{"formula": "BaAuIn3", "sg": "I4mm", "xc": "AM05", "unit cell volume (10 atoms) [Å³]": 273.8}
{"formula": "WPd4", "sg": "I4/m", "xc": "HSE06", "unit cell volume (Z = 2) [Å³]": 146.9}
{"formula": "Au1 Hf1 Pd2", "sg": "#69", "xc": "HSE06", "cell volume [Å³]": 264.0, "number of formula units Z": 4, "volume per atom [Å³]": 16.50}
{"formula": "quaternary Heusler TiFeCoSn", "xc": "r²SCAN", "remark": "doubtful", "conventional cell volume (Z = 4) [Å³]": 224.1, "volume per atom [Å³]": 14.01}
{"formula": "Ca1 Pd2 Zr1", "sg": "#123", "xc": "SevenNet-l3i5 (machine-learned potential)", "unit-cell volume (Z = 1) [Å³]": 83.65}
{"formula": "Cr2FeGa", "sg": "F-43m", "xc": "PET-OMat-S (machine-learned potential)", "unit-cell volume [Å³]": 193.1, "number of atoms in the cell": 16}
{"formula": "Ca1 P2 Zn2", "sg": "#164", "xc": "PBEsol", "unit cell volume (5 atoms) [Å³]": 92.76}
{"formula": "hcp Ru", "sg": "P63/mmc", "xc": "PBE", "unit cell volume [Å³]": 27.52, "number of atoms in the cell": 2, "volume per atom [Å³]": 13.76}